Computed values

ScW7 (space group Im-3m, No. 229)
functional: DFT-r2SCAN
energy of formation: 0.14 eV per atom

Ba2Si3 (space group Cmcm, No. 63)
functional: DFT-r2SCAN
energy of formation: -0.47 eV per atom

Cs2KMn3F12 (space group C2/c, No. 15)
functional: r²SCAN+U
energy of formation: -2.98 eV per atom

BaSr2SnO5 (space group Immm, No. 71)
functional: DFT-r2SCAN
energy of formation: -2.69 eV per atom